Calculated properties

crystal  space group  method  remark  result
tetragonal Ca<sub>2</sub>RhN<sub>2</sub>  I4/mmm  r²SCAN  -  unit cell volume 158.0 Å³; number of formula units Z 2
orthorhombic ZrTiN  Cmmm  SevenNet-l3i5 (machine-learned potential)  -  unit cell volume (12 atoms) 172.3 Å³
LaLuCu2O2Te2  P4mm  SevenNet-0 (machine-learned potential)  -  cell volume (8 atoms) 155.8 Å³; volume per atom 19.48 Å³
CoPd3  P4/nmm  PET-OMat-S (machine-learned potential)  -  volume of the unit cell (8 atoms) 114.0 Å³
tetragonal Ti<sub>2</sub>Co<sub>2</sub>PdAl<sub>5</sub>  P4/mbm  r²SCAN  -  cell volume V 284.2 Å³; number of formula units Z 2
Sr4ZnCd  Cmmm  PBEsol  -  volume of the conventional unit cell (12 atoms) 442.3 Å³
hexagonal TiMoTe<sub>4</sub>  P-6m2  rev-vdW-DF2  -  unit cell volume 156.4 Å³; number of atoms in the cell 6; volume per atom 26.07 Å³
CdTe (cadmium telluride)  -  RPBE  -  unit-cell volume (8 atoms) 303.2 Å³
rhombohedral BaNi<sub>2</sub>Cd  R-3m  LDA  -  conventional cell volume (hexagonal axes, 12 atoms) 255.9 Å³; volume per atom 21.33 Å³
B4 magnesia  -  AM05  -  unit cell volume (Z = 2) 47.89 Å³
ZnCAs2  R-3m  PBEsol  -  volume of the unit cell (hexagonal axes) 247.9 Å³; number of atoms in the cell 12; volume per atom 20.66 Å³
orthorhombic LiFeF<sub>4</sub>  Cmmm  WC  not the ground state  unit cell volume 133.7 Å³; number of formula units Z 2; volume per atom 11.14 Å³
zinc-blende GaAs  F-43m  r²SCAN+rVV10  -  unit cell volume (Z = 4) 180.1 Å³
CaMgGe  P-62m  PET-OMat-S (machine-learned potential)  -  cell volume V (9 atoms) 210.2 Å³; volume per atom 23.36 Å³
triclinic SrCuW<sub>2</sub>O<sub>8</sub>  P-1  r²SCAN+U  -  unit-cell volume 163.2 Å³; number of atoms in the cell 12
orthorhombic TaVN<sub>2</sub>  Imm2  PBEsol  -  volume of the unit cell (Z = 4) 154.2 Å³
tetragonal Mg<sub>2</sub>HgCd<sub>2</sub>Se<sub>5</sub>  I-4m2  r²SCAN+rVV10  -  unit cell volume 551.0 Å³; number of atoms in the cell 20
rhombohedral In<sub>2</sub>Ga<sub>3</sub>As<sub>5</sub>  R3m  PBEsol  -  unit cell volume (hexagonal axes, 30 atoms) 746.7 Å³
monoclinic TiTaAl<sub>6</sub>  C2/m  PET-OMat-S (machine-learned potential)  -  volume of the unit cell 254.6 Å³; number of formula units Z 2; volume per atom 15.91 Å³
hexagonal BaSrMg<sub>12</sub>Zn<sub>8</sub>  P-6m2  r²SCAN+SOC  -  conventional cell volume (22 atoms) 472.2 Å³
Cr2PtGe  P4/mmm  PBE  -  volume of the conventional unit cell (4 atoms) 57.56 Å³
PrSn2  Cmmm  r²SCAN  -  unit cell volume 343.8 Å³; number of formula units Z 4
RbK5O3  C2/m  r²SCAN+rVV10  -  unit cell volume (Z = 4) 926.6 Å³
orthorhombic InGaAsSb  Pmm2  PBE+D3(BJ)  -  volume of the conventional unit cell 114.6 Å³; number of atoms in the cell 4